## V2UO6 [P-31m, No. 162]
r2SCAN+U results
gravimetric capacity when filled with H: 61 mAh/g
largest strain induced by full hydrogen uptake: 5.5 %